DFT results

We ran HSE06 on Sn on Ga's site next to interstitial H in wurtzite GaN (P63mc) and found that its total magnetization for charge state q = +2 is 0 μB and its total magnetization for charge state q = 0 is 0 μB.
We ran HSE06 on the fluorine–gallium complex (F$_{\mathrm{i}}$–Ga$_{\mathrm{Si}}$) in 4H-silicon carbide (P6$_3$mc, hexagonal) and found that its total magnetization for charge state q = 0 is 0 μB and its total magnetization for charge state q = -2 is 0 μB.